{"compound": "B20-type MnGe", "method": "HSE06", "remark": "doubtful", "unit cell volume (8 atoms) [Å³]": 133.8}
{"compound": "ordered Zr0.5Ti0.5Ir2Cu", "space_group": "P4/mmm, No. 123", "method": "SevenNet-l3i5 (machine-learned potential)", "remark": "doubtful: it relaxed to a cell whose proportions differ from the given one's by over 8%", "unit cell volume (16 atoms) [Å³]": 238.7}
{"compound": "FeBeGe", "space_group": "I4mm, No. 107", "method": "PBEsol", "unit cell volume (6 atoms) [Å³]": 62.70}
{"compound": "ordered Zn2Sn0.5Ge0.5O4", "space_group": "C2/m, No. 12", "method": "HSE06", "unit cell volume (56 atoms) [Å³]": 624.1}
{"compound": "ZnAlP2N5", "space_group": "Cm, No. 8", "method": "r2SCAN", "unit cell volume (Z = 2) [Å³]": 192.2}
{"compound": "ScRu2Sb2", "space_group": "I4/mmm", "method": "r2SCAN", "unit cell volume (Z = 2) [Å³]": 203.7, "volume per atom [Å³]": 20.37}
{"compound": "Nd4Ti26N39", "space_group": "C2/m, No. 12", "method": "r2SCAN", "unit cell volume [Å³]": 1679, "number of formula units Z": 2, "volume per atom [Å³]": 12.17}
{"compound": "Li2Mn(CO3)(SO4)", "space_group": "P21/m", "method": "r2SCAN+U", "unit cell volume (24 atoms) [Å³]": 282.0, "volume per atom [Å³]": 11.75}
{"compound": "LaIrSi", "space_group": "P213, No. 198", "method": "r2SCAN", "unit cell volume (Z = 4) [Å³]": 263.8}
{"compound": "MgSn2O4", "space_group": "Imma", "method": "SevenNet-0 (machine-learned potential)", "unit cell volume (28 atoms) [Å³]": 396.5}
{"compound": "Cr2ClF5", "space_group": "Pmn21", "method": "r2SCAN+U", "unit cell volume [Å³]": 210.2, "number of atoms in the cell": 16}
{"compound": "SrMnSO6", "space_group": "P312, No. 149", "method": "HSE06", "unit cell volume [Å³]": 104.3, "number of atoms in the cell": 9, "volume per atom [Å³]": 11.59}
{"compound": "wurtzite ZnTe", "space_group": "P63mc, No. 186", "method": "PBE", "unit cell volume [Å³]": 117.3, "number of atoms in the cell": 4, "volume per atom [Å³]": 29.33}
{"compound": "Fe3InC", "space_group": "Pm-3m, No. 221", "method": "MACE-MPA-0 (machine-learned potential)", "unit cell volume (5 atoms) [Å³]": 58.62}
{"compound": "zinc-blende CdS", "space_group": "F-43m", "method": "PBE", "unit cell volume [Å³]": 207.0, "number of atoms in the cell": 8}
{"compound": "β-Sn3N4", "method": "PET-OMAD-S (machine-learned potential)", "unit cell volume [Å³]": 232.3, "number of atoms in the cell": 14}
{"compound": "wolframite-type GaNbO4", "method": "SevenNet-l3i5 (machine-learned potential)", "unit cell volume (Z = 2) [Å³]": 133.1}
{"compound": "Cs2Na3LiP2", "space_group": "Pm", "method": "PBEsol", "unit cell volume [Å³]": 235.3, "number of formula units Z": 1, "volume per atom [Å³]": 29.41}
{"compound": "AgPt3", "space_group": "Pmmm, No. 47", "method": "r2SCAN", "unit cell volume [Å³]": 62.74, "number of atoms in the cell": 4}
{"compound": "FeV2S4", "space_group": "C2/m, No. 12", "method": "r2SCAN", "unit cell volume [Å³]": 233.0, "number of formula units Z": 2, "volume per atom [Å³]": 16.64}
{"compound": "Rb2Li2ZrTe4", "space_group": "C222", "method": "HSE06", "unit cell volume (18 atoms) [Å³]": 659.6}
{"compound": "Ni2Ag3Cu2Ga", "space_group": "Pmmm, No. 47", "method": "PBE", "unit cell volume (Z = 1) [Å³]": 113.5}
{"compound": "Ge3SSe2Te3", "space_group": "P3m1", "method": "rev-vdW-DF2", "unit cell volume [Å³]": 220.9, "number of formula units Z": 1}
{"compound": "bct Si", "space_group": "I4/mmm", "method": "GFN1-xTB (tight binding)", "unit cell volume (8 atoms) [Å³]": 185.1}
{"compound": "hexagonal close-packed Tb", "method": "r2SCAN", "unit cell volume (2 atoms) [Å³]": 65.62}
{"compound": "CaIr2Pb7", "space_group": "I4/mmm, No. 139", "method": "HSE06", "unit cell volume [Å³]": 519.7, "number of formula units Z": 2, "volume per atom [Å³]": 25.99}
{"compound": "SnGeSeTe", "space_group": "R3m, No. 160", "method": "optB88-vdW", "unit cell volume (hexagonal axes) [Å³]": 356.8, "number of formula units Z": 3}
{"compound": "Mg2HgZnTe4", "space_group": "P3m1", "method": "PBEsol", "unit cell volume (8 atoms) [Å³]": 257.8}
{"compound": "Sn3Si5", "space_group": "Amm2", "method": "r2SCAN", "unit cell volume [Å³]": 401.8, "number of formula units Z": 2, "volume per atom [Å³]": 25.11}
{"compound": "ordered NbOI0.5Br1.5", "space_group": "P1, No. 1", "method": "rVV10", "unit cell volume [Å³]": 194.5, "number of atoms in the cell": 8, "volume per atom [Å³]": 24.31}
{"compound": "V6N", "space_group": "P-31m, No. 162", "method": "PBEsol", "unit cell volume [Å³]": 85.00, "number of atoms in the cell": 7}
{"compound": "Au2Sn2Sb", "space_group": "Cc, No. 9", "method": "r2SCAN+rVV10", "unit cell volume [Å³]": 494.0, "number of formula units Z": 4, "volume per atom [Å³]": 24.70}